Computed values

Q: What does DFT (r2SCAN) give for As1 Ba3 Na3 Sb2 (space group #189)?
A: The cell volume (Z = 1) is 306.2 Å³ and the volume per atom is 34.03 Å³.

Q: What does PET-OMat-S (machine-learned potential) give for As1 Nb1 (space group #109)?
A: The cell volume is 143.0 Å³ and the number of formula units Z is 4.